Calculated properties

formula, symmetry, method, remark, enthalpy of mixing ΔH_mix from the Cmcm end members Sr₂TaNO₃ and Sr₂SbNO₃ [meV per atom]
TaSr₄SbN₂O₆, "Amm2, No. 38", SCAN, doubtful: it includes the strain energy of another functional's geometry, -30.53